Computed values

| compound | space group | theory | effective mass of holes in the a direction [mₑ] |
|---|---|---|---|
| C3H3BrN2 | P2_1/c | r2SCAN+rVV10 | 4.1 |